BVO in P6₄22, hexagonal was studied in GGA-PBE, where its total magnetic moment per atom equals 0.0 μB per atom.